Computed values

Task: estimate the r2SCAN meta-GGA result for Sc2Ru3Al2 (C2/m, no. 12).
Answer: heat of formation -0.6 eV per atom